Calculated properties

[HSE] La3MnO6 (space group Cmc21): calculated least direct gap = 2.27 eV
[r2SCAN+rVV10] Bi2GeSe4 (space group R3m), evaluated at temperature T = 300 K: median speed (heat carriers along the best direction) = 1.1 km/s, median lifetime (heat carriers along the best direction) = 8.1 ps
[r2SCAN+U] Ni5O6 (space group C2/m): rms displacement along one axis at 0 K (Ni) = 0.037 Å, rms displacement along one axis at 0 K (O) = 0.052 Å
[r²SCAN] CuMg2GaSe4 (space group I-42m) (remark: without LO-TO splitting): highest zone-center phonon = 304 cm-1
[r2SCAN+rVV10] C20H18N4O15P2V4 (space group P-1): formation energy = -0.85 eV/atom
[GGA-PBEsol] CdHg2Zn2Se5 (space group I-4m2), -2% (001) biaxial strain: lowest optical phonon at the zone centre (negative if imaginary) = 20.46 cm⁻¹
[r²SCAN] BaMgBe2(BO3)2F2 (space group P-3c1): electrons per atom (filled shells, Ba 5p) = 5.9, band centre from the valence band top (filled shells, Ba 5p) = -9.83 eV, electrons per atom (filled shells, B 2p) = 1.1, band centre from the valence band top (filled shells, B 2p) = -4.01 eV, electrons per atom (filled shells, O 2p) = 5.1, band centre from the valence band top (filled shells, O 2p) = -2.33 eV
[r²SCAN] hexagonal lanthanum sesquioxide, H–Al defect pair (H_i–Al_La): binding energy (positive if they attract) (Al_La(0) + H_i(+1) → Al_La–H_i(+1)) = 0.87 eV, binding energy (positive if they attract) (Al_La(0) + H_i(-1) → Al_La–H_i(-1)) = 0.32 eV
[r²SCAN] YAu2Zn2 (space group I4/mmm): shear modulus = 24.7 GPa, Young's modulus = 68.6 GPa, Poisson ratio = 0.39, density = 10.6 g/cm³, hydrostatic bulk modulus = 103 GPa, universal anisotropy index = 2.7
[r²SCAN] La3In2Sn (space group P-3m1): reflectance (450 nm) = 56 %, reflectance (550 nm) = 57 %, reflectance (633 nm) = 62 %, reflectance (650 nm) = 63 %
[PET-OMat-S (machine-learned potential)] InGa5PBi5 (space group Pmm2) (remark: metallic, and in good metals electrons carry most of the heat; the lattice part leaves out scattering by electrons, so may be too high): lowest optical phonon at the zone centre (negative if imaginary) = 24.16 cm⁻¹, mean lattice thermal conductivity at 300 K = 1.921 W/(m K), mean lattice thermal conductivity at 300 K with a single isotope of each element = 1.925 W/(m K)
[r2SCAN+rVV10] dilanthanum tritelluride (space group R-3c): mean Bader charge (La) = 1.78 e, mean Bader charge (Te) = -1.19 e
[r2SCAN shifted to the HSE06 gap + SOC] Rb3AuPb4 (space group Pmmn): refractive index at long wavelengths = 3.63, electronic permittivity = 13.2, refractive index at 589 nm = 3.47, birefringence at long wavelengths = 1.245, birefringence at 589 nm = 0.841, onset of direct absorption at 1 per μm = 0.81 eV
[r²SCAN] Mg2Hf2Rh3 (space group R-3m): calculated band gap with spin-orbit coupling = 0.00 eV
[r2SCAN+rVV10] BaHfSb2 (space group R-3m): states at Fermi level with spin-orbit coupling = 0.18 per eV per atom
[r2SCAN+rVV10 with HSE06 band edges] AgInS2 (101) (I-42d) covered by LaMg (100) (Pm-3m), coincidence cell 4 (remark: this method failed a lab check: a barrier's change between two metals on one substrate): electron barrier = -0.0498 eV, hole barrier = 1.50 eV
[r²SCAN] HgZnBe2S4(110) surface (space group I-42m): surface energy = 0.47 J/m2
[r2SCAN + SOC] Na2PSe2S (space group C2/m): r2SCAN gap with the coupling = 2.30 eV
[r²SCAN] disodium zinc pyrophosphate (space group P42/mnm): electron density of states mass = 0.50 m_e, effective density of conduction states at 300 K = 8.8e+18 per cm³, distance to the next conduction band = 0.98 eV, hole mass = 2.9 m_e, hole density of states mass = 3.1 m_e, effective density of valence states at 300 K = 1.4e+20 per cm³
[r2SCAN+rVV10] Ba2AlBiAs (space group P21/m): states at the Fermi level per eV per atom of its element (Ba 5d) = 0.43, states at the Fermi level per eV per atom of its element (Al 3p) = 0.48, states at the Fermi level per eV per atom of its element (Bi 6s) = 0.059, states at the Fermi level per eV per atom of its element (Bi 6p) = 0.19, states at the Fermi level per eV per atom of its element (As 4s) = 0.005, states at the Fermi level per eV per atom of its element (As 4p) = 0.12
[r²SCAN] La2Ni3RuGe4 (space group P-4m2): mean Bader basin volume (La) = 20.4 Å³, mean Bader basin volume (Ni) = 14.6 Å³, mean Bader basin volume (Ru) = 19.2 Å³, mean Bader basin volume (Ge) = 17.4 Å³
[r²SCAN] Ba4PtAu2 (space group C2/m): calculated band gap = 0.00 eV
[r2SCAN+SOC] PuIn3 (space group P4/mmm) (remark: not the ground state): density of states within about 0.4 eV of the Fermi level = 0.948 states/eV per atom, largest spin moment on one atom = 5.061 μB, largest orbital moment on one atom, in size = 1.782 μB
[r2SCAN + SOC] Ag2HfAs2O6 (space group C2/m), electrons in the conduction band: highest power factor over relaxation time (300 K) = 3.1 ×10¹⁰ W/(m K² s), highest power factor over relaxation time (600 K) = 8.2 ×10¹⁰ W/(m K² s), highest power factor over relaxation time (900 K) = 14 ×10¹⁰ W/(m K² s)